DFT results

| Crystal | Space group | Case | Method | Change in volume [%] |
|---|---|---|---|---|
| hexagonal CaIrO$_{3}$ | P6$_{3}$22 | at 6 GPa | DFT (r2SCAN) | -4.736 |